1. SrPdIrO6 (P-31c): r²SCAN gap slope with pressure -1.5 meV/GPa, calculated gap slope with log volume 0.14 eV, calculated least direct gap slope with log volume -0.09 eV, log moment slope with log volume 0.13, hydrostatic bulk modulus 95.2 GPa
2. pyrochlore Ru2Bi2O7, Va(Bi)[0], μ_Bi at the Bi-rich limit: r²SCAN (remark: Another defect let the crystal relax to a form that is 3 meV per atom lower, so the crystal may be unstable, though in a metal so small a gain may come from the sampling of k-points) unrelaxed formation energy 3.25 eV, change of net moment 0.8 μB
3. ZnCaSrSbP (Cmc21, no. 36): r²SCAN+rVV10 spontaneous polarisation 36.2 μC/cm², switching barrier upper bound 116 meV/atom, polar well depth upper bound 80.8 meV/atom, ideal switching field upper bound 56.5 MV/cm, non-polar reference's energy above the crystal 80.8 meV/atom
4. orthorhombic TiY2O5, Al(Ti), in the growth regime where the defect forms most readily: r²SCAN with HSE06 band edges formation energy with Fermi level at valence band top (charge -1) 2.60 eV